DFT results

| Crystal | Space group | Method | Result |
|---|---|---|---|
| rhombohedral N2 Sc1 Ti1 | R3̄m | r²SCAN | unit cell volume (hexagonal axes, 12 atoms) 124.2 Å³ |
| monoclinic C4 Nb1 Ta3 Ti1 | Cm | GGA-PBEsol | conventional cell volume (Z = 2) 214.2 Å³ |
| CoSn2Si2 | C2/m | GGA-PBEsol | volume of the conventional unit cell (20 atoms) 357.7 Å³; volume per atom 17.89 Å³ |
| monoclinic Er1 K3 O3 | C2/m | r²SCAN | unit cell volume (Z = 4) 588.8 Å³ |
| tetragonal Cu1 In3 Sb2 Te2 | P4̄m2 | PET-OMAD-S (machine-learned potential) | cell volume V (8 atoms) 257.0 Å³; volume per atom 32.13 Å³ |
| CsRbLi4P2 | Pmm2 | rVV10+SOC | conventional cell volume (8 atoms) 193.4 Å³ |
| tetragonal Br2 Rb4 Se1 | I4₁/amd | r2SCAN+rVV10 | volume of the conventional unit cell 1159 Å³; number of formula units Z 4 |
| tetragonal Ag1 Ni1 Zr4 | P4/mcc | r²SCAN | unit cell volume (Z = 2) 238.4 Å³ |